Computed values

[DFT-r2SCAN] AlNi12Ti3 (P4/mmm): unit cell volume = 180.2 Å³, number of formula units Z = 1